Calculated properties

## La$_{2}$NiAlO$_{6}$ (space group R-3, #148), spins antiparallel between neighbouring (10-10) planes
DFT-HSE06 results
magnetic moment: 0.0 μB per atom

## Mg2Ir5SiB2 (space group P4/mbm)
DFT-r2SCAN results
remark: metallic, and in good metals electrons carry most of the heat
bulk modulus divided by modulus of rigidity: 2.05
speed of sound (longitudinal): 5.53 km/s
transverse wave speed c$_{T}$: 3.01 km/s
average acoustic velocity: 3.36 km/s
T$_{D}$: 430 K
κ$_{ph}$,min: 1.2 W/(m K)

## Li$_{3}$BN$_{2}$ (space group P4$_{2}$/mnm, #136)
DFT-r2SCAN results
total (electronic + ionic) dielectric constant: 16

## stannite Cu$_{2}$CdSnS$_{4}$
DFT-r2SCAN results
elastic compliance sum S$_{11}$ + S$_{12}$ at 0 K: 13.5 1/TPa
compliance coefficient S13 (0 K): -8.99 1/TPa
compliance coefficient S33 (0 K): 23.3 1/TPa